{"formula": "ordered Mg0.25Hg0.75Se", "sg": "I-42m, no. 121", "xc": "r2SCAN+rVV10", "hole effective mass mh* in the (001) plane [m_e]": 0.79, "hole effective mass along c [m_e]": 0.77}
{"formula": "ordered Mg0.5Cd0.5Te", "sg": "P3m1, no. 156", "xc": "r2SCAN+rVV10", "hole effective mass mh* in the (001) plane [m_e]": 1.4, "hole effective mass along c [m_e]": 1.2}
{"formula": "Nd2O2Te", "sg": "I4/mmm", "xc": "DFT-r2SCAN", "hole effective mass mh* in the (001) plane [m_e]": 0.37, "hole effective mass along c [m_e]": 2.8}
{"formula": "BaZrGe2O7", "sg": "C2", "xc": "DFT-r2SCAN", "hole effective mass mh* at 12° to the [101] axis [m_e]": 1.6, "mh* along b [m_e]": 2.8, "hole effective mass mh* at 11° to the [10−1] axis [m_e]": 9.6}
{"formula": "cobalt gallium aluminum sulfide CoGaAlS4", "sg": "P4122, no. 91", "xc": "DFT-r2SCAN", "hole effective mass mh* in the (001) plane [m_e]": 8.0, "hole effective mass along c [m_e]": 4.6}
{"formula": "thulium silver sulfide TmAgS2", "sg": "I41md, no. 109", "xc": "DFT-r2SCAN", "hole effective mass mh* in the (001) plane [m_e]": 0.43, "hole effective mass along c [m_e]": 3.5}
{"formula": "SrNi3(CO3)4", "sg": "R32, no. 155", "xc": "r2SCAN+U", "hole effective mass mh* in the (001) plane [m_e]": 2.2, "hole effective mass along c [m_e]": 5.7}
{"formula": "calcium aluminum antimonide Ca3Al2Sb4", "sg": "C2/c, no. 15", "xc": "r2SCAN+rVV10", "hole effective mass at 9 degrees from the direction perpendicular to the ab plane [m_e]": 0.15, "mh* along b [m_e]": 0.38, "hole effective mass at 9° from the a axis [m_e]": 0.48}
{"formula": "barium strontium manganese sulfide BaSr2MnS4", "sg": "Cmcm, no. 63", "xc": "r2SCAN+rVV10", "hole effective mass along c [m_e]": 0.74, "a-axis hole effective mass [m_e]": 9.7, "mh* along b [m_e]": 21}
{"formula": "C10H12MoO2S4", "sg": "P-1, no. 2", "xc": "r2SCAN+rVV10", "hole effective mass mh* at 11° to the [111] axis [m_e]": 1.2, "mh* (15° from b) [m_e]": 2.4, "hole effective mass at 17° from the a axis [m_e]": 20}
{"formula": "KMn(PO4)2", "sg": "P-1, no. 2", "xc": "r2SCAN+U", "hole effective mass mh* at 2° to the [11−1] axis [m_e]": 1.4, "hole effective mass at 27 degrees from the direction perpendicular to the bc plane [m_e]": 7.6, "hole effective mass mh* at 24° to the [011] axis [m_e]": 15}
{"formula": "potassium cadmium iron chloride KCdFeCl5", "sg": "C2/c, no. 15", "xc": "r2SCAN+U+rVV10", "hole effective mass mh* at 5° to the [10−1] axis [m_e]": 14, "hole effective mass mh* at 9° to the [101] axis [m_e]": 24}
{"formula": "cesium copper chloride Cs3Cu2Cl7", "sg": "Ccce, no. 68", "xc": "r2SCAN+rVV10", "a-axis hole effective mass [m_e]": 0.96, "hole effective mass along c [m_e]": 0.96}
{"formula": "Sr3C3H2", "sg": "Cmcm, no. 63", "xc": "DFT-r2SCAN", "a-axis hole effective mass [m_e]": 0.97, "hole effective mass along c [m_e]": 10, "mh* along b [m_e]": 25}
{"formula": "tritin octafluoride (Sn3F8)", "sg": "P21/c, no. 14", "xc": "r2SCAN+rVV10", "hole effective mass at 22 degrees from the direction perpendicular to the ab plane [m_e]": 1.9, "mh* along b [m_e]": 4.0, "hole effective mass at 22° from the a axis [m_e]": 9.6}
{"formula": "LaGeSe3", "sg": "P21/c, no. 14", "xc": "r2SCAN+rVV10", "hole effective mass mh* at 20° to the [101] axis [m_e]": 0.60, "mh* along b [m_e]": 1.4, "hole effective mass mh* at 13° to the [10−1] axis [m_e]": 1.5}
{"formula": "lanthanum bismuth sulfide La4Bi2S9", "sg": "Pnma, no. 62", "xc": "r2SCAN+rVV10", "hole effective mass along c [m_e]": 0.67, "a-axis hole effective mass [m_e]": 0.97, "mh* along b [m_e]": 4.4}
{"formula": "Sn2TeS6", "sg": "P-31m", "xc": "r2SCAN+rVV10", "hole effective mass mh* in the (001) plane [m_e]": 1.5, "hole effective mass along c [m_e]": 0.80}
{"formula": "ordered Cs0.25K0.75Br", "sg": "Cmmm, no. 65", "xc": "r2SCAN+rVV10", "a-axis hole effective mass [m_e]": 2.1, "hole effective mass along c [m_e]": 2.9, "mh* along b [m_e]": 7.5}
{"formula": "Ba3H2As4O14", "sg": "C2/c, no. 15", "xc": "DFT-r2SCAN", "hole effective mass at 13° from the a axis [m_e]": 20, "hole effective mass at 13 degrees from the direction perpendicular to the ab plane [m_e]": 40, "mh* along b [m_e]": 43}
{"formula": "strontium vanadium fluoride SrVF6", "sg": "P-1, no. 2", "xc": "r2SCAN+U", "hole effective mass at 16 degrees from the direction perpendicular to the ab plane [m_e]": 18}
{"formula": "Ag2ZnBr4", "sg": "I-42m", "xc": "r2SCAN+rVV10", "hole effective mass mh* in the (001) plane [m_e]": 1.6, "hole effective mass along c [m_e]": 1.7}
{"formula": "Na2HBO2", "sg": "Cmcm", "xc": "DFT-r2SCAN", "mh* along b [m_e]": 6.6, "hole effective mass along c [m_e]": 8.6, "a-axis hole effective mass [m_e]": 23}
{"formula": "calcium titanium oxide Ca2Ti3O8", "sg": "P63mc, no. 186", "xc": "DFT-r2SCAN", "hole effective mass mh* in the (001) plane [m_e]": 5.2, "hole effective mass along c [m_e]": 20}